DFT results

formula, symmetry, method, remark, result
Al3 Ge2 Y2, C2/m, r2SCAN, -, unit-cell volume (14 atoms) 276.5 Å³
Pb3 S2 Se2 Zn1, P3m1, vdW-DF, doubtful: it relaxed to a cell whose proportions differ from the given one's by over 8%, unit-cell volume (8 atoms) 271.9 Å³
Au, P4132, r²SCAN+rVV10, -, unit-cell volume 355.2 Å³; number of atoms in the cell 20; volume per atom 17.76 Å³
Al3 Ni2, R-3m, EAM (force field), doubtful: it relaxed to a cell whose proportions differ from the given one's by over 8%, "unit-cell volume (hexagonal axes, Z = 3) 216.6 Å³"